Task: estimate the r2SCAN+rVV10 result for Rb3Mn2Se4 in C2/c.
Answer: max. atomic-sphere spin moment ms 3.99 Bohr magnetons and altermagnetic stabilisation energy, min E_other − min EAM -137 meV per magnetic atom